compound, symmetry, functional, result
orthorhombic ZnInNO, Pca21, MACE-MPA-0 (machine-learned potential), cell volume V (16 atoms) 228.5 Å³; volume per atom 14.28 Å³
Zr6CI12, R-3, r2SCAN+rVV10, cell volume V (hexagonal axes) 1852 Å³; number of formula units Z 3
rhombohedral AgCuGa2O4, R-3m, DFT (r2SCAN), "cell volume V (hexagonal axes, 24 atoms) 274.3 Å³"
orthorhombic YGaGeO5, Pbam, DFT (r2SCAN), cell volume V (32 atoms) 352.6 Å³